DFT results

With r2SCAN, we obtain for HgPb (P63/mmc) a volumetric mass density of 12.02 g/cm^3, a cohesive energy of the solid of 1.60 eV per atom and a density of states at the Fermi energy of 0.43 per eV per atom.

Experimentally, CaMg(CO3)2 (R-3) has a refractive index of 1.622 (dolomite, single crystal, at 589 nm, mean of principal indices) and a size of the birefringence of 0.18 (dolomite, single crystal). Calculations on dolomite CaMg(CO3)2 (R-3) with r2SCAN shifted to the HSE06 gap yield a n(0) of 1.63, a high-frequency dielectric constant of 2.64, a 589 nm refractive index of 1.64, a birefringence in the long-wavelength limit of 0.170, a birefringence at a wavelength of 589 nm of 0.177 and an Abbe value of 71.

With HSE06 + SOC, we obtain for HfZrTiNi2Pd2As4 (Pm) an intrinsic electrical conductivity in the most conductive direction divided by the relaxation time at room temperature of 26 ×10¹⁸ per Ω m s, an intrinsic electrical conductivity in the most conductive direction divided by the relaxation time at 600 K of 30 ×10¹⁸ per Ω m s, an intrinsic electrical conductivity in the most conductive direction divided by the relaxation time at 900 K of 35 ×10¹⁸ per Ω m s, an undoped electrical conductivity normalised by relaxation time τ (second principal axis, 300 K) of 15 ×10¹⁸ per Ω m s, an undoped electrical conductivity normalised by relaxation time τ (second principal axis, 600 K) of 18 ×10¹⁸ per Ω m s and an undoped electrical conductivity normalised by relaxation time τ (second principal axis, 900 K) of 21 ×10¹⁸ per Ω m s.

With r2SCAN, we obtain for N(O) (site 3 of 4) in SrLaTi2O6 (Pmn21) (1 in 24) an electronic DOS in a window of about ±0.4 eV centered on the Fermi energy of 0.255 states/eV per atom.

Calculations on Ti3AuH3 (Pm-3n) with r2SCAN yield a plasma frequency ω_p of 3.25 eV, a root mean square (RMS) electron velocity on the Fermi surface of 3.52 ×10⁵ m/s and a product of resistivity and mean free path of 17.5 ×10⁻¹⁶ Ω m².

With r2SCAN, we obtain for Cu2Au2In (C2/m) a total DOS at the Fermi energy calculated with SOC of 0.30 per eV per atom.

With r2SCAN, we obtain for VPd5 (Cmmm) a logarithmic volume derivative of the magnetic moment of 1.56 and a bulk modulus of 182 GPa.

Calculations on Mn13Fe11O32 (P-1) with r2SCAN+U yield a shear elastic modulus of 57 GPa and an elastic modulus of 153 GPa.

With r2SCAN+U, we obtain for Zn2CrTa2O8 (P-1) a 11 component of the elastic stiffness tensor in Voigt notation of 245 GPa, a 12 component of the elastic stiffness tensor in Voigt notation of 118 GPa, a 13 component of the elastic stiffness tensor in Voigt notation of 70.6 GPa, a 22 component of the elastic stiffness tensor in Voigt notation of 227 GPa, a 23 component of the elastic stiffness tensor in Voigt notation of 94.0 GPa and a 33 component of the elastic stiffness tensor in Voigt notation of 173 GPa.

With r2SCAN, we obtain for Nd2Ni2In (P4/mbm) an Im ε_inter at ħω = 0.5 eV of 90, an Im ε_inter at ħω = 0.75 eV of 60, an Im ε_inter at ħω = 1 eV of 34, an Im ε_inter at ħω = 1.25 eV of 25, an Im ε_inter at ħω = 1.5 eV of 26 and an Im ε_inter at ħω = 2 eV of 19.

Calculations on MgSnTe2 (R-3m) with r2SCAN + SOC (remark: The undoped crystal's own electrons and holes change the coefficient by 10 μV/K or more up to 10¹⁹ per cm³ at 300 K, up to 10²⁰ at 600 K and up to 10²⁰ at 900 K, and the second set's often at heavier doping and lower temperature too. Those values, of which some even have their sign reversed, hang on the overlap, and on giving electrons and holes the same relaxation time. r2SCAN can close a real gap. HSE06 gives these bands no gap) yield an undoped electrical conductivity over relaxation time at room temperature of 5.4 ×10¹⁸ per Ω m s, an undoped electrical conductivity over relaxation time at 600 K of 8.3 ×10¹⁸ per Ω m s and an undoped electrical conductivity over relaxation time at 900 K of 12 ×10¹⁸ per Ω m s.

With r2SCAN+rVV10, we obtain for Si-Mg-B-O-N glass (cation ratio Si:Mg:B = 54:40:6, N/(N+O) = 0.35) (remark: a learned potential made the glass) an average B Born effective charge Z* of 2.01 e, an average Mg Born effective charge Z* of 2.07 e, an average N Born effective charge Z* of -2.15 e, an average O Born effective charge Z* of -1.84 e and an average Si Born effective charge Z* of 3.06 e.

With r2SCAN, we obtain for CsCl-type LuCd(111) surface (half a layer of Cd termination above Lu) a workfunction of 3.5 eV.

With r2SCAN, we obtain for TiCuZn2 (P4/mmm) a logarithmic volume derivative of the magnetic moment of 0.89 and a bulk modulus of 123 GPa.

Calculations on SrLuCuSe2S (Cmcm) with r2SCAN yield a Bader volume averaged over Sr sites of 18.9 Å3, a Bader volume averaged over Lu sites of 13.9 Å3, a Bader volume averaged over Cu sites of 13.6 Å3, a Bader volume averaged over Se sites of 31.7 Å3 and a Bader volume averaged over S sites of 25.7 Å3.

With GAM, we obtain for PbHg4S5 (I4/mmm) a theoretical energy band gap of 0.0 eV.

Calculations on Rh5AgZn6 (Immm) with r2SCAN yield a DOS at the Fermi level of 0.38 per eV per atom.

With r2SCAN, we obtain for the Mg(Hf)–Y(Hf) complex in o-HfO2 (Pca21) an acceptor level (0/-) above E_v of 0.25 eV and a transition level (-/3-) above E_v of 0.76 eV.

Calculations on C14H9LaN2O10 (P-1) with r2SCAN+rVV10 yield a shear elastic modulus of 15.0 GPa, an elastic modulus of 38.9 GPa, a Poisson's coefficient ν of 0.29, a volumetric mass density of 2.40 g/cm^3, a bulk modulus of 19.4 GPa and a universal anisotropic index of 8.6.

With r2SCAN, we obtain for Ti4Mn3Pt (Pmmm) a volumetric mass density of 8.27 g/cm^3, a cohesive energy of the solid of 4.64 eV per atom and a density of states at the Fermi energy of 0.45 per eV per atom.

With r2SCAN, we obtain for MgHf2Zr2 (C2/c) a mean net atomic charge of Mg from Bader analysis of 1.39 e, a mean net atomic charge of Hf from Bader analysis of -0.78 e and a mean net atomic charge of Zr from Bader analysis of 0.08 e.

With r2SCAN+D3(BJ), we obtain for ordered ZrSSe0.5Te0.5 (P3m1) (+0.5% biaxial strain in the (0001) plane) a lowest optical phonon frequency at Γ (imaginary shown as negative) of 26.02 cm-1.

With r2SCAN+D3(BJ)+SOC, we obtain for HgBe2SSe2 (P3m1) a harmonic mean of the directional hole effective masses of 0.354 m0.

With r2SCAN, we obtain for Ba2Rh3IrGe4 (P-4m2) a reflectance at a wavelength of 450 nm of 42 %, a reflectance at a wavelength of 550 nm of 43 %, a reflectance at a wavelength of 633 nm of 50 % and a reflectance at a wavelength of 650 nm of 51 %.

Calculations on a cubic LuPd(111)/rhombohedral MgPSe3(0001) stack with r2SCAN+rVV10 yield a shortest interfacial contact distance of 2.52 Å and an interface dipole of -1.71 eV.

With r2SCAN+rVV10, we obtain for C5H8CuO5 (P21/c) an electron mass parallel to the c-axis of 10 m0 and an electron effective mass along b of 17 m0.

With r2SCAN, we obtain for La8MgAl7O24 (Pm-3m) (remark: has imaginary modes; may be too low, without LO-TO splitting) a maximum phonon frequency of 782 cm-1.

With r2SCAN, we obtain for double perovskite Sr2YRuO6 a one-dimensional rms displacement of Sr atoms at 298 K of 0.088 Å, a one-dimensional rms displacement of Y atoms at 298 K of 0.062 Å, a one-dimensional rms displacement of Ru atoms at 298 K of 0.053 Å and a one-dimensional rms displacement of O atoms at 298 K of 0.090 Å.

With r2SCAN + SOC, we obtain for holes in CaAl2Si2-type BaMg2As2 (P-3m1) a maximum PF/τ at room temperature with a Seebeck coefficient of at least 100 μV/K in magnitude of 7.9 ×10¹⁰ W/(m K² s).

Calculations on MgRhCuAu (Pmmm) with r2SCAN yield a volume of 15 Å³ per atom.

Calculations on NaSn(C2O4)F·H2O (P-1) with r2SCAN+rVV10 yield a constant-volume specific heat (Cv, 298 K) of 0.704 J g⁻¹ K⁻¹.

Calculations on BiSbS3(201) surface (Pnma) (S termination above Bi) with r2SCAN+rVV10 yield an out-of-plane displacement of outer sulfur atoms (positive away from the slab centre) of -0.03 Å.